compound  space group  functional  result
Y2Ir3CuGa4  P-4m2  DFT (r2SCAN)  resistivity × MFP, worst axis 29.1 ×10⁻¹⁶ Ω m²
MgWB4  P6/mmm  DFT (r2SCAN)  resistivity × MFP, worst axis 37.1 ×10⁻¹⁶ Ω m²
Fe5NiPt6  Cmmm  DFT (r2SCAN)  resistivity × MFP, worst axis 16.1 ×10⁻¹⁶ Ω m²; current spin polarization 78 %
Sc3AgGa2  P-3m1  DFT (r2SCAN)  resistivity × MFP, worst axis 26.0 ×10⁻¹⁶ Ω m²
Ca3Zn2Sb4  C2/m  r2SCAN+rVV10  resistivity × MFP, worst axis 251 ×10⁻¹⁶ Ω m²
Ca4InSi3  Pmm2  DFT (r2SCAN)  resistivity × MFP, worst axis 642 ×10⁻¹⁶ Ω m²
Co7Ni3  Amm2  DFT (r2SCAN)  resistivity × MFP, worst axis 9.05 ×10⁻¹⁶ Ω m²; current spin polarization 62 %
Y2CoIrGa4  Amm2  DFT (r2SCAN)  resistivity × MFP, worst axis 26.5 ×10⁻¹⁶ Ω m²
PdCu6Au12  R-3  DFT (r2SCAN)  resistivity × MFP, worst axis 11.0 ×10⁻¹⁶ Ω m²
CaPtGaAl2  I4mm  DFT (r2SCAN)  resistivity × MFP, worst axis 13.2 ×10⁻¹⁶ Ω m²
Ca2LaRu  Cmcm  r2SCAN+rVV10  resistivity × MFP, worst axis 35.0 ×10⁻¹⁶ Ω m²
UCr2Si2  I4/mmm  DFT (r2SCAN)  resistivity × MFP, worst axis 49.5 ×10⁻¹⁶ Ω m²; current spin polarization -39 %
Ag3Zn2  Immm  DFT (r2SCAN)  resistivity × MFP, worst axis 12.1 ×10⁻¹⁶ Ω m²
SrAgGa  P-6m2  DFT (r2SCAN)  resistivity × MFP, worst axis 12.8 ×10⁻¹⁶ Ω m²
Zr4CoSi  I422  DFT (r2SCAN)  resistivity × MFP, worst axis 48.7 ×10⁻¹⁶ Ω m²
Y6Fe2Bi  Immm  DFT (r2SCAN)  resistivity × MFP, worst axis 79.9 ×10⁻¹⁶ Ω m²; current spin polarization -4 %